Calculated properties

Au4Ga3Pb3 (space group P3m1) | DFT-HSE06 | formation enthalpy: -0.10 eV atom⁻¹
Mn3Cr5O16 (space group Cm) | r²SCAN+U | ħω_p: 0.77 eV | r.m.s. Fermi speed: 0.89 ×10⁵ m/s | ρ·λ: 87.2 ×10⁻¹⁶ Ω m² | smallest principal plasma frequency: 0.36 eV | largest principal value of ωp: 1.01 eV | resistivity × MFP along the best axis: 60.9 ×10⁻¹⁶ Ω m²
Cs2Mo4O13 (space group P-1) | DFT-r2SCAN | formation enthalpy: -2.19 eV atom⁻¹
corundum Al2O3, diffusion of interstitial Mn, charge state +3, unpaired electrons: 2 | DFT-HSE06 (remark: If the spin changes on the way, to 4 unpaired electrons, the barrier in r2SCAN could be as low as 2.45 eV; In HSE06 the form with 4 unpaired electrons is 0.11 eV lower, and its own barrier is 2.27 eV) | three-dimensional migration energy: 3.58 eV
La4PSe3 (space group I4/mmm) | r²SCAN+rVV10 | La 5d orbital occupancy per atom: 2.1 | La 4f orbital occupancy per atom: 0.2 | La 4f-band center vs. EF (occupied states): -2.37 eV | P 3p orbital occupancy per atom: 3.8 | P 3p-band center vs. EF (occupied states): -2.79 eV | Se 4p orbital occupancy per atom: 4.4
C12H20MnN6O8S2 (space group C2/m) | r²SCAN+rVV10 | calculated direct band gap: 1.14 eV
TiPtSi (space group F-43m), at 6 GPa | DFT-r2SCAN (remark: without LO-TO splitting) | highest Γ-point phonon frequency: 312 cm⁻¹
Si2Te3 (space group P-31m) | Eliashberg theory (on r²SCAN's linear response, with PBEsol's spin-orbit correction) | electron–phonon coupling constant times mean square phonon energy: 173 meV² | Allen-Dynes logarithmic average frequency ωln (r2SCAN, any SOC correction included): 10.2 meV